First-principles data

- L12 CoNi3, (001)-plane biaxial strain: +2.4%, cell clamped out of plane: DFT-PBEsol min. optical phonon freq. at Γ (imag. as negative) 182.4 1/cm
- Ti2ZnFeO6 (R3, No. 146): DFT-PBEsol E_form -2.33 eV atom⁻¹
- Mg2CaSb2 (P-3m1, No. 164), P = 2 GPa: PET-OMAD-S (machine-learned potential) bulk modulus B 49 GPa
- NaMgSb (P4/nmm): HSEsol E_form -0.62 eV atom⁻¹
- MgCu2SiSe2S2 (C2, No. 5), free carriers (electrons): r²SCAN + SOC S (600 K, doping 1e+18 cm⁻³) -394 μV K⁻¹, S (600 K, doping 1e+19 cm⁻³) -206 μV K⁻¹, S (600 K, doping 1e+20 cm⁻³) -81 μV K⁻¹
- Ag, Ag-vacancy-assisted migration of Ag-site Sn: DFT-r2SCAN migration barrier for 3D diffusion 0.66 eV, max. E_TS over solute jumps 0.49 eV, diffusion activation energy 1.34 eV, vacancy formation energy (VFE) 0.86 eV, E_b (solute–vacancy, positive = attractive) 0.18 eV; vs measured: Ag (Fm-3m): activation energy of diffusion 39.3 kcal/mol, or 1.704 eV (for Sn, dilute impurity, radioactive tracer)
- Ni9Fe2Cr (P4/mmm, No. 123): DFT-r2SCAN bare conduction-electron plasma energy E_p 4.12 eV, minimum principal-axis bare plasma energy ħω_p,min 3.83 eV, ħω of the lowest plasmon 11.49 eV, Q_LSP (−ε′/ε″) at 633 nm 0.36, solar absorptivity of the opaque material 33 %, visible light transmission (VLT) through a 10 nm film 14 %
- Zn3Mg3S2Te3Se (Cm, No. 8), uniaxially strained by -2% along [010]: DFT-r2SCAN lattice parameter along the a axis 18.46 Å, cell parameter along the b axis 4.123 Å, c-axis lattice parameter 8.479 Å, ρ 4.203 g/cm^3, average nearest-neighbour interatomic distance 2.497 Å, d_min(Mg–first shell) 2.481 Å
- Sn3ZrS8 (P3m1, No. 156): DFT (LDA) calculated largest E_g near the Fermi energy 0.808 eV, calculated energy gap between occupied and unoccupied states 0.808 eV
- Sn2BaO3 (Imma, No. 74): DFT-r2SCAN (remark: has imaginary modes; without LO-TO splitting) highest optical phonon frequency at Γ 604 1/cm
- W2InAgO8 (P2/c, No. 13), calculated at 300 K: DFT-r2SCAN median phonon group velocity (heat-carrying modes, κ_max direction) 1.5 km/s, τ_median of heat carriers along the axis of largest κ 5.0 ps
- PbAs2I8 (P-1): r²SCAN+rVV10 minimum arsenic–iodine bond distance d_min 2.58 Å, minimum lead–iodine bond distance d_min 3.18 Å
- Ga2Se2S (I41md): r²SCAN+rVV10 Ga RMS displacement per axis at 298 K 0.121 Å, Se RMS displacement per axis at 298 K 0.119 Å, S RMS displacement per axis at 298 K 0.176 Å
- SbOF3 (P-1, No. 2): r²SCAN+rVV10 average phonon frequency of the Sb atoms 235 1/cm, average phonon frequency of the O atoms 483 1/cm, average phonon frequency of the F atoms 330 1/cm
- Rb2PtI4 (I4/mmm): r²SCAN + SOC E_g (r2SCAN+SOC) 1.41 eV
- CaO: WC calculated largest E_g near the Fermi energy 3.563 eV, calculated energy gap between occupied and unoccupied states 3.563 eV; vs measured: band gap 6.9 eV (direct, optical)